Computed values

1. SrMgAg<sub>2</sub>Al in I-4m2, #119: r2SCAN absorptive part of the interband relative permittivity at 3 eV 5.4, absorptive part of the interband relative permittivity at 5 eV 3.2
2. PuPt<sub>2</sub>In<sub>7</sub> in I4/mmm, #139: r2SCAN shear modulus G 32.5 GPa, Young's modulus (Y) 85.0 GPa, Poisson's ratio 0.31, crystallographic density D<sub>x</sub> 10.1 g/cc, bulk modulus 74.3 GPa, A^U 0.19
3. LaPt4Ga in P-6m2: r2SCAN (remark: metallic, and in good metals electrons carry most of the heat) bulk modulus divided by modulus of rigidity 4.30, longitudinal sound velocity 3.93 km/s, transverse sound velocity 1.66 km/s, mean acoustic wave velocity 1.87 km/s, Debye temperature 210 K, minimum lattice thermal conductivity κ<sub>min</sub> 0.57 W/m·K
4. Tl<sub>3</sub>InF<sub>4</sub> in Pmn2<sub>1</sub>, #31: r2SCAN+rVV10 average net Bader charge per Tl atom 0.76 e, average net Bader charge per In atom 0.92 e, average net Bader charge per F atom -0.80 e
5. C<sub>12</sub>H<sub>20</sub>N<sub>2</sub>O<sub>6</sub> in P-1, #2: r2SCAN+rVV10 second-order elastic constant C<sub>11</sub> 24.2 GPa, second-order elastic constant C<sub>12</sub> 17.1 GPa, second-order elastic constant C<sub>13</sub> 14.0 GPa, second-order elastic constant C<sub>22</sub> 26.7 GPa, second-order elastic constant C<sub>23</sub> 11.4 GPa, second-order elastic constant C<sub>33</sub> 27.1 GPa
6. FeNi<sub>15</sub>Sb<sub>4</sub> in P4/mmm, #123: r2SCAN density of states at the Fermi level with spin-orbit coupling 0.88 per eV per atom
7. amorphous Si63N19H10O8 at 2.493 g/cm³: r2SCAN+rVV10 (remark: a learned potential made the glass) Young's modulus (Y) 124.544 GPa, average bond length d<sub>avg</sub> 2.056 angstrom, formation energy -0.507 eV atom⁻¹, scalar pressure 1.739 GPa
8. Ti<sub>6</sub>O in P-31m, #162, +2% (11-20) biaxial strain: GFN1-xTB (tight binding) (remark: without LO-TO splitting) highest phonon wavenumber at q = 0 (without LO–TO splitting) 305 cm-1